Calculated properties

- tetragonal Sc10CuAu (space group I4/mmm, #139): hybrid DFT (HSE06) (remark: another spin order may be lower) total spin moment 7.96 μB/formula unit
- rhombohedral ZnMnCr2O6 (space group R3, #146): DFT-PBE total spin moment 3.0 μB/formula unit
- tetragonal CrN (space group I4/mmm, #139): AM05 total spin moment 0.00 μB/formula unit
- Sm3Au3Bi4 (space group I-43d): HSE06+D3 (remark: 4f moments left out) total spin moment 0.00 μB/formula unit